Simulation summary

[HSE06] RaNb2O6 (P21/c): computed direct gap E_g^dir = 4.61 eV, computed band gap with SOC = 4.10 eV, computed direct band gap with SOC = 4.57 eV
[HSE06] CuAlAt4 (I-4): computed direct gap E_g^dir = 2.61 eV, computed band gap with SOC = 1.72 eV, computed direct band gap with SOC = 1.72 eV
[HSE06] KVSbI6 (P312): computed direct gap E_g^dir = 2.77 eV, computed band gap with SOC = 2.41 eV
[HSE06] C11H19NO4 (P1): computed direct gap E_g^dir = 6.29 eV, computed band gap with SOC = 6.19 eV
[HSE06] C20H13ClO3 (P-1): computed direct gap E_g^dir = 4.06 eV, computed band gap with SOC = 4.03 eV
[r²SCAN+U] V6O7F5 (P1): computed direct gap E_g^dir = 0.70 eV
[HSE06] Rb3U2TiSe6 (C2/m): computed direct gap E_g^dir = 0.52 eV
[HSE06] LaYO3 (P21/m): computed direct gap E_g^dir = 4.21 eV, computed band gap with SOC = 4.20 eV